Computed values

compound; space group; functional; result
γ-uranium trioxide; I41/amd; DFT-r2SCAN; in-plane (ab) electron effective mass 7.1 m_e
K2Y2PuS6; C2/m; r2SCAN+rVV10; "electron effective mass along [010] 3.6 m_e; electron effective mass along [100] 11 m_e"
C12H9Cl5FeN3P3; P21/m; r2SCAN+rVV10; "electron effective mass along a direction 4° from [100] 2.7 m_e; electron effective mass along [010] 11 m_e; electron mass 4° off the ab-plane normal 17 m_e"
yttrium disilicate; P21/m; DFT-r2SCAN; "electron mass 36° off the ab-plane normal 0.48 m_e; electron effective mass along [010] 0.50 m_e; electron effective mass along a direction 36° from [100] 0.55 m_e"
KCrGeSe3; P21/m; r2SCAN+rVV10; "electron effective mass along [010] 0.57 m_e; me* at 17° from [101] 0.61 m_e; me* at 4° from [10−1] 2.5 m_e"
Co7O2(AsO6)(AsO4); Imma; r2SCAN+U; "electron effective mass along [100] 0.41 m_e; electron effective mass along [010] 0.41 m_e; effective mass of electrons along the crystallographic c axis 0.43 m_e"
Li2CuBr2Cl; Cmc21; DFT-r2SCAN; "effective mass of electrons along the crystallographic c axis 0.38 m_e; electron effective mass along [010] 0.41 m_e; electron effective mass along [100] 0.42 m_e"
Ti6O11; P-1; r2SCAN+U; "conduction-band effective mass along the [1−10] axis 1.1 m_e; electron effective mass along a direction 21° from [100] 10 m_e"
TbErAg2Se4; Cmm2; DFT-r2SCAN; "electron effective mass along [100] 0.40 m_e; effective mass of electrons along the crystallographic c axis 0.43 m_e; electron effective mass along [010] 0.57 m_e"
Ca5CdO6; C2/m; DFT-r2SCAN; "me* at 10° from [10−1] 0.42 m_e; me* at 10° from [101] 0.44 m_e; electron effective mass along [010] 0.45 m_e"
Tutton salt Tl2Mn(SO4)2·6H2O; -; r2SCAN+U+rVV10; "electron effective mass along a direction 3° from [100] 0.67 m_e; electron mass 3° off the ab-plane normal 0.88 m_e; electron effective mass along [010] 1.9 m_e"
Tb3FeAlS7; P63; DFT-r2SCAN; effective mass of electrons along the crystallographic c axis 1.9 m_e
(H3O)AsF6; P-1; r2SCAN+rVV10; "me* at 5° from [11−1] 0.75 m_e; me* at 13° from [111] 0.79 m_e; me* at 10° from [1−10] 0.84 m_e"
NaPO3NH3; P63; DFT-r2SCAN; "in-plane (ab) electron effective mass 0.54 m_e; effective mass of electrons along the crystallographic c axis 0.47 m_e"
BaAgInP2; C2/m; r2SCAN+rVV10; "electron effective mass along [010] 0.12 m_e; electron effective mass along a direction 2° from [100] 0.22 m_e; electron mass 2° off the ab-plane normal 0.33 m_e"
As6O13; P21/m; DFT-r2SCAN; "me* at 4° from [101] 0.37 m_e; electron effective mass along [010] 0.39 m_e; me* at 15° from [10−1] 0.42 m_e"
Hg2ZnF8; P-1; r2SCAN+rVV10; "effective electron mass at 12° to the b* axis 1.3 m_e; me* (10° from [001]) 2.2 m_e; electron effective mass m* parallel to the reciprocal axis a* 44 m_e"
AuInZrS3; Cmcm; DFT-r2SCAN; "electron effective mass along [100] 0.18 m_e; electron effective mass along [010] 0.38 m_e; effective mass of electrons along the crystallographic c axis 0.52 m_e"
Ba5Y8Co4O21; I4/m; r2SCAN+U; "in-plane (ab) electron effective mass 1.6 m_e; effective mass of electrons along the crystallographic c axis 1.8 m_e"
ZnSeO3; P21/c; DFT-r2SCAN; "me* (5° from [001]) 0.83 m_e; electron effective mass along [010] 1.1 m_e; conduction-band effective mass 5° off the bc-plane normal 1.6 m_e"
PrYCu2O2S2; P4mm; DFT-r2SCAN; "in-plane (ab) electron effective mass 0.35 m_e; effective mass of electrons along the crystallographic c axis 0.67 m_e"
MnOSe; Pnma; r2SCAN+rVV10; "electron effective mass along [010] 0.41 m_e; electron effective mass along [100] 2.1 m_e; effective mass of electrons along the crystallographic c axis 3.1 m_e"
La2AgBiS5; Pnma; DFT-r2SCAN; "electron effective mass along [010] 0.74 m_e; effective mass of electrons along the crystallographic c axis 3.5 m_e; electron effective mass along [100] 4.0 m_e"
Na5WO4N; Cmc21; DFT-r2SCAN; "effective mass of electrons along the crystallographic c axis 1.6 m_e; electron effective mass along [100] 1.6 m_e; electron effective mass along [010] 6.8 m_e"